DFT results

Q: What does PBEsol give for Cs3RbTeHI (I4mm, #107)?
A: The unit cell volume (14 atoms) is 615.0 Å³.

Task: estimate the SevenNet-0 (machine-learned potential) result for rock-salt CrN (Fm-3m) (remark: not the ground state).
Answer: unit cell volume 71.84 Å³ and number of formula units Z 4

Q: What does PET-MAD-S 1.6 (machine-learned potential) give for CsRbPdCl6 (F-43m, #216)?
A: The unit cell volume is 1049 Å³, the number of formula units Z is 4 and the volume per atom is 29.15 Å³.

Q: What does PBEsol give for Ti4Mo3 (C2/m, #12)?
A: The unit cell volume (Z = 2) is 218.3 Å³ and the volume per atom is 15.59 Å³.

Q: What does r2SCAN give for VB4 (Immm, #71)?
A: The unit cell volume is 78.30 Å³ and the number of formula units Z is 2.

Task: estimate the optB86b-vdW result for Re2TeSe3 (P-1, #2).
Answer: unit cell volume (12 atoms) 266.8 Å³

Q: What does r²SCAN+U give for Cu3ScGa2O6 (P63/mcm)?
A: The unit cell volume (Z = 2) is 276.7 Å³.

Task: estimate the PBE result for PtCdPb (P4/nmm).
Answer: unit cell volume 146.4 Å³, number of formula units Z 2 and volume per atom 24.40 Å³

Task: estimate the PBEsol result for CaRu2GeP (I4mm, #107).
Answer: unit cell volume 166.1 Å³ and number of atoms in the cell 10

Q: What does r2SCAN give for Sc3Zr3In2 (Pmmm)?
A: The unit cell volume (8 atoms) is 181.5 Å³.

Task: estimate the EAM (force field) result for L12 TiPt3 (Pm-3m).
Answer: unit cell volume (Z = 1) 61.96 Å³

Q: What does r2SCAN give for Pd5AuCu4 (Amm2, #38)?
A: The unit cell volume (Z = 2) is 276.5 Å³.

Q: What does r2SCAN give for ZrGa (R-3m, #166)?
A: The unit cell volume (hexagonal axes) is 1109 Å³ and the number of formula units Z is 30.

Task: estimate the HSE06 result for KLaHf2O6 (C2/m, #12).
Answer: unit cell volume 376.3 Å³ and number of atoms in the cell 20

Task: estimate the r2SCAN result for NbTl7Se2 (P-6m2, #187).
Answer: unit cell volume 278.9 Å³, number of atoms in the cell 10 and volume per atom 27.89 Å³

Q: What does PBEsol give for BaPbTi2O6 (Cm) (remark: doubtful: it relaxed to a cell whose proportions differ from the given one's by over 8%)?
A: The unit cell volume is 251.5 Å³ and the number of atoms in the cell is 20.

Task: estimate the HSE06 result for BaSeO3 (Fm-3m, #225).
Answer: unit cell volume 4213 Å³, number of atoms in the cell 160 and volume per atom 26.33 Å³

Q: What does r2SCAN give for Pb8SnSiGe2 (I4/mmm, #139)?
A: The unit cell volume is 751.4 Å³, the number of formula units Z is 2 and the volume per atom is 31.31 Å³.

Q: What does r2SCAN give for Sr2Cu2O3 (Fdd2, #43)?
A: The unit cell volume is 891.5 Å³ and the number of atoms in the cell is 56.

Q: What does PBE give for B2 CoAl (Pm-3m, #221)?
A: The unit cell volume is 23.17 Å³ and the number of formula units Z is 1.

Q: What does r2SCAN give for SrAg4In8 (I4/mmm, #139)?
A: The unit cell volume is 599.6 Å³ and the number of atoms in the cell is 26.

Task: estimate the SevenNet-l3i5 (machine-learned potential) result for NiZnGaBi (P3m1, #156).
Answer: unit cell volume (4 atoms) 78.54 Å³ and volume per atom 19.63 Å³

Task: estimate the PBE result for B5CN (C2, #5).
Answer: unit cell volume 197.1 Å³ and number of formula units Z 4

Q: What does r2SCAN give for TiPdSb (Pnma)?
A: The unit cell volume (12 atoms) is 220.4 Å³.